{"formula": "trigonal CSi₃", "sg": "P3m1", "xc": "Tersoff (force field)", "unit-cell volume (Z = 1) [Å³]": 57.82}
{"formula": "tetragonal GeTi₂SiSb₂", "sg": "P-4m2", "xc": "DFT (PBEsol)", "conventional cell volume [Å³]": 107.4, "number of formula units Z": 1}
{"formula": "CoCu2", "sg": "Fm-3m", "xc": "RPBE", "volume of the conventional unit cell (Z = 4) [Å³]": 176.1}
{"formula": "rhombohedral YAlO₃", "sg": "R-3c", "xc": "BLYP", "cell volume (hexagonal axes) [Å³]": 323.1, "number of formula units Z": 6}
{"formula": "Ni3In2", "sg": "P-3m1", "xc": "PET-OMat-S (machine-learned potential)", "conventional cell volume [Å³]": 79.78, "number of formula units Z": 1}
{"formula": "monoclinic Mn₃FeNi₆", "sg": "Cm", "xc": "r2SCAN meta-GGA", "cell volume [Å³]": 234.6, "number of atoms in the cell": 20}
{"formula": "Ir3WO8", "sg": "Immm", "xc": "MACE-MPA-0 (machine-learned potential)", "unit-cell volume [Å³]": 273.6, "number of formula units Z": 2}
{"formula": "cubic Cs₂MnCl₆", "sg": "Fm-3m", "xc": "DFT (PBEsol)", "unit-cell volume [Å³]": 1037, "number of atoms in the cell": 36, "volume per atom [Å³]": 28.80}
{"formula": "half-Heusler YNiSb", "xc": "PET-OMat-S (machine-learned potential)", "cell volume V (Z = 4) [Å³]": 256.6}
{"formula": "tetragonal HfZrSn", "sg": "P4/nmm", "xc": "r2SCAN meta-GGA", "volume of the unit cell (Z = 2) [Å³]": 136.1, "volume per atom [Å³]": 22.69}
{"formula": "rhombohedral Sc₂Ni₂SnS", "sg": "R3m", "xc": "DFT (PBEsol)", "cell volume V (hexagonal axes, Z = 3) [Å³]": 302.9, "volume per atom [Å³]": 16.83}
{"formula": "monoclinic InSbS", "sg": "Cm", "xc": "DFT-LDA", "unit cell volume (Z = 4) [Å³]": 311.6}
{"formula": "cubic HfMnCoRh", "sg": "F-43m", "xc": "HSE06 hybrid DFT", "unit cell volume [Å³]": 244.9, "number of atoms in the cell": 16}
{"formula": "beta-K2SO4-type Tl₂SeO₄", "xc": "SCAN", "unit cell volume [Å³]": 520.5, "number of formula units Z": 4}
{"formula": "ordered chalcopyrite ZnSnP₂", "xc": "r2SCAN+rVV10", "volume of the conventional unit cell (Z = 4) [Å³]": 358.1}
{"formula": "orthorhombic CsAuNpS₃", "sg": "Cmcm", "xc": "r2SCAN+rVV10", "conventional cell volume (24 atoms) [Å³]": 643.9}
{"formula": "monoclinic Zr₂Mn₃Si₄", "sg": "P2₁/c", "xc": "r2SCAN meta-GGA", "cell volume V (18 atoms) [Å³]": 266.6}
{"formula": "monoclinic Dy₅AsSe₅", "sg": "C2/m", "xc": "r2SCAN+rVV10", "unit cell volume (Z = 2) [Å³]": 560.1}
{"formula": "triclinic W₃SeF₁₆", "sg": "P-1", "xc": "r2SCAN+rVV10", "unit cell volume (Z = 2) [Å³]": 609.2}
{"formula": "monoclinic Bi₃TiNbO₉", "sg": "P2₁", "xc": "r2SCAN meta-GGA", "unit cell volume [Å³]": 373.5, "number of formula units Z": 2, "volume per atom [Å³]": 13.34}
{"formula": "SrPbCu4O4", "sg": "P2/c", "xc": "r2SCAN+U", "volume of the unit cell [Å³]": 304.6, "number of atoms in the cell": 20, "volume per atom [Å³]": 15.23}
{"formula": "CuMgPtSb", "sg": "F-43m", "xc": "r2SCAN+SOC", "unit cell volume (Z = 4) [Å³]": 269.1}
{"formula": "hexagonal CaZnGeAs₂", "sg": "P-6m2", "xc": "rev-vdW-DF2", "unit cell volume [Å³]": 248.4, "number of atoms in the cell": 10, "volume per atom [Å³]": 24.84}
{"formula": "triclinic H₂InCl₅", "sg": "P1", "xc": "HSE06+D3", "cell volume V (8 atoms) [Å³]": 214.5}
{"formula": "orthorhombic BiTaO₄", "sg": "Cmmm", "xc": "PET-OMat-S (machine-learned potential)", "unit cell volume [Å³]": 174.6, "number of atoms in the cell": 12, "volume per atom [Å³]": 14.55}
{"formula": "K2AuInSb2", "sg": "Pmm2", "xc": "HSEsol", "conventional cell volume [Å³]": 203.2, "number of formula units Z": 1, "volume per atom [Å³]": 33.86}
{"formula": "hexagonal YNi₄B", "sg": "P6/mmm", "xc": "r2SCAN meta-GGA", "volume of the unit cell (Z = 2) [Å³]": 145.8}
{"formula": "K2WO4", "sg": "C2/m", "xc": "SCAN", "volume of the conventional unit cell (28 atoms) [Å³]": 502.6}
{"formula": "Tl4SnS3", "sg": "Cm", "xc": "r2SCAN+rVV10", "cell volume V [Å³]": 473.0, "number of formula units Z": 2, "volume per atom [Å³]": 29.56}
{"formula": "tetragonal PbSn₄SeTe₄", "sg": "I4mm", "xc": "DFT-LDA", "volume of the unit cell [Å³]": 600.6, "number of atoms in the cell": 20, "volume per atom [Å³]": 30.03}
{"formula": "tetragonal Nb₇Cr", "sg": "I4/mmm", "xc": "PET-OMat-S (machine-learned potential)", "cell volume [Å³]": 279.8, "number of atoms in the cell": 16}
{"formula": "tetragonal Ce₂CuO₂Se₂", "sg": "P4₂/nmc", "xc": "r2SCAN meta-GGA", "cell volume V (14 atoms) [Å³]": 258.0}